r²SCAN+rVV10 gives GaGeTe3 (Cmc21, orthorhombic) an interlayer spacing in the crystal of 10.61 Å and a closest atomic contact between neighboring layers of 3.95 Å.
r²SCAN+rVV10 predicts that MgGeS3 (C2/m, monoclinic) has an interlayer spacing in the crystal of 9.90 Å and a closest atomic contact between neighboring layers of 3.63 Å.
r²SCAN+rVV10 gives MnSAt (Pmmn) an interlayer spacing in the crystal of 8.91 Å and a closest atomic contact between neighboring layers of 4.16 Å.